Within Boltzmann equation in PBEsol, orthorhombic Y₂TeSe₂ in Immm (temperature: 300) is found to have a mean lattice thermal conductivity at 300 K by the Boltzmann equation in PBEsol of 3.36 W/(m K), a lattice thermal conductivity in its worst direction at 300 K by the Boltzmann equation in PBEsol of 1.74 W/(m K), a ratio of the best direction's lattice thermal conductivity to the worst's at 300 K by the Boltzmann equation in PBEsol of 2.61, a mean width of the phonons, as a share of their frequency, at 300 K by the Boltzmann equation in PBEsol of 4.60 % and a share of the lattice thermal conductivity that is tunnelling between modes at 300 K by the Boltzmann equation in PBEsol of 3.36 %.